First-principles data

r²SCAN run on AlGa2BN4 (P-42m, #111), ε_biax = -0.75% in the (001) plane finished: perpendicular strain ε_⊥ along the (001) normal = 0.703 %
r²SCAN run on trirutile Bi2MgO6, ε_biax = -1% in the (001) plane finished: perpendicular strain ε_⊥ along the (001) normal = 0.729 %
GGA-PBEsol run on Al7Ni3Pt2Co2 (P4/mmm, #123), ε_biax = -2% in the (001) plane finished: perpendicular strain ε_⊥ along the (001) normal = 3.168 %
HSE run on HgCdMg2Te4 (I-4, #82), ε_biax = +1.5% in the (001) plane finished: perpendicular strain ε_⊥ along the (001) normal = -1.968 %